First-principles data

Task: estimate the r2SCAN meta-GGA result for Pt2Al intermetallic (No. 51).
Answer: Pt 5d orbital occupancy per atom 9.0, centre of gravity of the occupied Pt 5d states with respect to the Fermi energy -3.78 eV, Al 3p orbital occupancy per atom 2.1 and centre of gravity of the occupied Al 3p states with respect to the Fermi energy -5.08 eV

Task: estimate the HSE06 hybrid DFT result for Mo2Ta2CN (No. 164).
Answer: formation enthalpy -0.4 eV per atom

Q: What does r2SCAN meta-GGA give for Ga2ZnGeO6 (No. 146) (keeping the ZnIn2GeO6 lattice)?
A: The theoretical band gap is 2.0 eV.

Q: What does r2SCAN meta-GGA give for Ca3PdZn8 intermetallic (No. 166)?
A: The 400–700 nm absorption cross section per volume of a sphere in water in the small-particle limit is 23 μm²/μm³ and the 700–1350 nm absorption cross section per volume of a sphere in water in the small-particle limit is 4.0 μm²/μm³.

Q: What does vdW-DF2 give for Sc2RuAgC (scandium ruthenium silver carbide) (No. 123)?
A: The min. optical phonon freq. at Γ (imag. as negative) is 83.25 cm-1.

Task: estimate the r2SCAN meta-GGA result for ZrNiIn2 (Cmcm).
Answer: formation enthalpy -0.3 eV per atom

Task: estimate the r2SCAN meta-GGA result for Ba6Zn2Ga (Immm).
Answer: NN Zn–Zn separation 2.45 Å, shortest Ba–Zn distance 3.44 Å and shortest Ba–Ga distance 3.55 Å

Task: estimate the r2SCAN+U+rVV10 result for Cu7Al2O10 (copper aluminum oxide) (No. 2).
Answer: formation enthalpy -1.5 eV per atom